First-principles data

CrRu3 (P63/mmc); DFT (r2SCAN); volume of the unit cell (8 atoms) 107.3 Å³
VTi3Si4 (Pm); PET-MAD-S 1.6 (machine-learned potential); unit cell volume 114.4 Å³; number of formula units Z 1
rhombohedral stannous telluride; MS2; cell volume (hexagonal axes, 6 atoms) 185.6 Å³; volume per atom 30.94 Å³
WTiO4 (I41md); DFT (PBEsol); cell volume V (24 atoms) 259.9 Å³
xenotime-type lutetium(III) phosphate; HSEsol; volume of the conventional unit cell 270.5 Å³; number of formula units Z 4; volume per atom 11.27 Å³
tetragonal CsKAg4Te2Se (P4/nmm); r2SCAN+rVV10; unit cell volume 505.8 Å³; number of atoms in the cell 18
tetragonal TiV3Ru8Ni4 (I4/mmm); r2SCAN+rVV10; unit cell volume (32 atoms) 403.4 Å³; volume per atom 12.61 Å³
alpha-zinc diphosphide; MACE-MPA-0+D3(BJ) (machine-learned potential); unit cell volume 463.0 Å³; number of atoms in the cell 24
orthorhombic Sc2MgPd2 (Immm); DFT (r2SCAN); unit cell volume 190.3 Å³; number of formula units Z 2
In2SeS (Cm); PET-MAD-S 1.6+D3(BJ) (machine-learned potential); unit cell volume (8 atoms) 199.6 Å³; volume per atom 24.96 Å³
monoclinic Y2ScCu3O6 (C2/m); DFT (PBEsol); conventional cell volume (Z = 2) 340.2 Å³; volume per atom 14.18 Å³
cubic CaSiO3 perovskite (Pm-3m); AM05; unit-cell volume 46.06 Å³; number of atoms in the cell 5; volume per atom 9.212 Å³
triclinic Pb2HfZrO6 (P1); SevenNet-0 (machine-learned potential); unit cell volume (10 atoms) 148.0 Å³
rhombohedral CaPtAuIn (R3m); DFT (PBEsol); conventional cell volume (hexagonal axes) 255.4 Å³; number of formula units Z 3
FeGaSi (F-43m); DFT (r2SCAN) (remark: doubtful: a missing or small moment may come from starting with too little spin, or none); unit-cell volume (12 atoms) 165.6 Å³; volume per atom 13.80 Å³
Cu6Ge (R-3m); DFT (r2SCAN); unit-cell volume (hexagonal axes, Z = 3) 251.9 Å³
hexagonal aluminium diboride (AlB2) (P6/mmm); DFT (r2SCAN); unit cell volume 25.35 Å³; number of atoms in the cell 3
tetragonal YLuCu4O8 (I-4); DFT (PBEsol); unit-cell volume (Z = 2) 296.4 Å³
rhombohedral BiSbSe2Te (R3m); PBE+D3(BJ); unit cell volume (hexagonal axes) 433.2 Å³; number of atoms in the cell 15
monoclinic Ge3Si3N8 (Pm); PET-MAD-S 1.6 (machine-learned potential); unit cell volume 158.3 Å³; number of atoms in the cell 14
Mn3Si (Fm-3m); DFT (r2SCAN); unit cell volume (Z = 4) 179.8 Å³; volume per atom 11.24 Å³
BCT-zinc monoxide; DFT (LDA); cell volume 95.08 Å³; number of formula units Z 4; volume per atom 11.89 Å³
rhombohedral rubidium dibromoiodate (RbIBr2) (R-3m); SG4; cell volume (hexagonal axes) 453.6 Å³; number of atoms in the cell 12
orthorhombic molybdenum(III) bromide (MoBr3) (Pmmn); DFT (r2SCAN); unit-cell volume (16 atoms) 502.2 Å³
orthorhombic Ge2HfTiO6 (Amm2); DFT (r2SCAN); unit cell volume 260.7 Å³; number of formula units Z 2
trigonal magnesium tin nitride (MgSnN2) (P3m1); SevenNet-l3i5 (machine-learned potential); unit cell volume 58.01 Å³; number of atoms in the cell 4; volume per atom 14.50 Å³
orthorhombic MgAlGe (Pnma); DFT (r2SCAN); unit-cell volume (Z = 4) 219.8 Å³
tetragonal HfZrNb2Ga2 (P4/mmm); DFT (r2SCAN); unit cell volume 223.3 Å³; number of formula units Z 2
GaAlP2 (P-4m2); PET-OMAD-S (machine-learned potential); cell volume 81.17 Å³; number of formula units Z 1
rhombohedral calcium titanium trioxide (CaTiO3) (R3m); PET-OMat-S (machine-learned potential); cell volume V (hexagonal axes) 179.6 Å³; number of formula units Z 3; volume per atom 11.97 Å³
tetragonal BeGa2Te2 (I41/amd); r2SCAN+rVV10; unit-cell volume 2080 Å³; number of atoms in the cell 80; volume per atom 26.00 Å³
hexagonal BaInBO3F2 (P63/m); DFT (PBEsol); conventional cell volume (16 atoms) 210.0 Å³; volume per atom 13.12 Å³